1. monoclinic Ba1 In1 O6 Sr1 W1 (space group C2/c): r2SCAN+U elastic modulus c11 249 GPa, elastic modulus c12 108 GPa, elastic modulus c13 100 GPa, elastic modulus c22 267 GPa, elastic modulus c23 121 GPa, elastic modulus c33 253 GPa
2. hexagonal B1 Na1 Pt3 (space group P6/mmm): r²SCAN mean Bader basin volume V_Bader of Na 8.1 Å3, mean Bader basin volume V_Bader of Pt 20.0 Å3, mean Bader basin volume V_Bader of B 5.8 Å3
3. monoclinic Ge4 Hf3 Sc1 (space group Pm): r²SCAN C_abs/V of a small sphere in water (400–700 nm) 13 μm²/μm³, C_abs/V of a small sphere in water (700–1350 nm) 5.1 μm²/μm³
4. orthorhombic Rh5 Si1 Ti2 (space group Pbam): r²SCAN mean atoms-in-molecules (AIM) charge on Ti 1.56 e, mean atoms-in-molecules (AIM) charge on Rh -0.75 e, mean atoms-in-molecules (AIM) charge on Si 0.65 e